[DFT (r2SCAN)] K3SbO3 [P2_13], 300 K: median free path (heat carriers) = 11 nm, median speed (heat carriers) = 1.8 km/s, median lifetime (heat carriers) = 4.9 ps